- LiScTiO4 (space group Imma, No. 74): r2SCAN+U unit-cell volume 317.2 Å³, number of atoms in the cell 28
- HfNbV2O8 (space group C2/m, No. 12): MACE-MPA-0 (machine-learned potential) unit-cell volume 279.8 Å³, number of formula units Z 2
- CdHgSe2 (space group P3m1, No. 156): PET-MAD-S 1.6 (machine-learned potential) unit-cell volume 117.3 Å³, number of formula units Z 1, volume per atom 29.33 Å³
- InGaAsP3 (space group P3m1, No. 156): PET-OMAD-S (machine-learned potential) unit-cell volume 134.6 Å³, number of atoms in the cell 6, volume per atom 22.44 Å³
- HfTaSiBO8 (space group I-4m2, No. 119): r2SCAN meta-GGA unit-cell volume (24 atoms) 235.2 Å³, volume per atom 9.800 Å³
- Sn3GaN (space group Cmcm, No. 63): MACE-MPA-0 (machine-learned potential) (remark: doubtful: it relaxed to a cell whose proportions differ from the given one's by over 8%) unit-cell volume (20 atoms) 428.3 Å³, volume per atom 21.42 Å³
- HfSn3S3Se5 (space group P3m1, No. 156): rVV10 unit-cell volume (Z = 1) 306.1 Å³
- SrPt3B (space group P4mm, No. 99): DFT (PBEsol) unit-cell volume (Z = 1) 80.76 Å³
- zinc-blende aluminium phosphide: PBEsol+D3(BJ) unit-cell volume 160.5 Å³, number of formula units Z 4
- TaMoB2 (space group C2/m, No. 12): DFT (PBEsol) unit-cell volume (16 atoms) 170.1 Å³, volume per atom 10.63 Å³
- Sc4Co7Sb4 (space group P-43m, No. 215): r2SCAN meta-GGA unit-cell volume 232.9 Å³, number of atoms in the cell 15
- NaCl-type cadmium telluride: HSE06 hybrid DFT unit-cell volume 223.9 Å³, number of formula units Z 4
- La3Au5Si2 (space group P-6m2, No. 187): r2SCAN meta-GGA unit-cell volume (Z = 5) 1160 Å³
- BeAl2GeN4 (space group Pmn21): r2SCAN meta-GGA unit-cell volume (16 atoms) 157.4 Å³
- Sr2Ir5Ge4 (space group Fmmm): r2SCAN meta-GGA unit-cell volume (Z = 4) 838.2 Å³
- NaGe2Br5 (space group C2): r2SCAN+rVV10 unit-cell volume (Z = 2) 479.0 Å³, volume per atom 29.94 Å³
- ZrRuCoGe (space group F-43m, No. 216): MACE-MPA-0 (machine-learned potential) unit-cell volume 236.3 Å³, number of atoms in the cell 16
- Mg5Zn3Ta4O18 (space group P3, No. 143): r2SCAN+rVV10 unit-cell volume 321.9 Å³, number of formula units Z 1
- tetragonal scheelite BVO: HSE06+D3 unit-cell volume 296.4 Å³, number of formula units Z 4
- CuPt-ordered AlGaAs2 (space group R3m): DFT (PBEsol) unit-cell volume (hexagonal axes) 273.8 Å³, number of atoms in the cell 12, volume per atom 22.82 Å³
- Rb2BeGeCl6 (space group R3m, No. 160): r2SCAN+rVV10 unit-cell volume (hexagonal axes, 30 atoms) 854.7 Å³
- Sc3MgSi (space group P4/nmm, No. 129): r2SCAN meta-GGA unit-cell volume 226.3 Å³, number of formula units Z 2
- lanthanum cobalt manganite (space group R-3, No. 148): r2SCAN+U unit-cell volume (hexagonal axes, Z = 3) 354.0 Å³
- theta-aluminum oxide: DFT-LDA unit-cell volume (20 atoms) 184.2 Å³